Simulation summary

Q: What does r2SCAN give for L12 Ni3Ge (+2.4% uniaxial strain along [111])?
A: The resistivity times mean free path, ρλ (along c) is 24.61 10⁻¹⁶ Ω m², the energy relative to the unstrained cell is 5.746 meV/atom and the uniaxial stress, positive in tension is 6.782 GPa.